DFT results

C20H44N4NiO4P2S4 [P-1] | r2SCAN+rVV10 | ⟨q_Bader⟩(S): -0.59 e
Ba3Te4O11 [P-1, no. 2], 300 K | r²SCAN | median phonon mean free path for heat conduction: 13 nm | median group velocity of heat-carrying phonons: 1.6 km/s | median phonon lifetime (heat-carrying modes): 6.0 ps
rhombohedral Ca2PI(10-14)/hexagonal GdInO3(10-10) interface | r2SCAN+rVV10 | separation work: 1.55 J/m^2 | shortest interatomic distance across the interface: 2.25 Å | interface dipole potential: 0.610 eV
amorphous Si35H33C32 at 1.834 g/cm³ | r2SCAN+rVV10 (remark: a learned potential made the glass) | Young's modulus: 82.070 GPa | average bond length: 1.895 Å | ΔE_form: 0.043 eV per atom | scalar pressure: -1.782 GPa
Sn2HfGeO8 [Cmmm, no. 65] | r²SCAN | hole effective mass (harmonic mean over directions): 1.700 mₑ
CeCaN2 [I41/amd, no. 141] | HSE06 | theoretical minimum direct band gap: 2.23 eV
ScHoS3 [Pnma, no. 62] | r²SCAN | electron band mass: 1.20 mₑ
cubic Laves phase Mn2Dy | r²SCAN | CIE L*: 75 | a* (CIELAB colour): 3 | b* (CIELAB color): 1 | C* (CIELAB color): 4
Ga5Rh6Mn [Cmmm, no. 65] | r²SCAN | product of resistivity and electron mean free path along the least favourable axis: 27.0 ×10⁻¹⁶ Ω m² | current spin polarization: 23 %
YScIrZn [F-43m] | GGA-PBEsol (remark: without LO-TO splitting) | highest phonon wavenumber at q = 0 (without LO–TO splitting): 215 1/cm
CsK2Br3 [Immm], at 6 GPa | GGA-PBEsol | lowest zone-center optical phonon frequency (negative if imaginary): 20.14 1/cm | average electronic part of the relative permittivity: 3.034 | directionally averaged long-wavelength refractive index: 1.742
Sb2AsS2 [C2/m, no. 12], Fe substitutional on Sb (FeSb) (3-fold site), 1 out of 12 | r2SCAN+rVV10 | theoretical largest gap near EF: 0.294 eV | theoretical HOMO-LUMO energy gap ΔEHL: 0.294 eV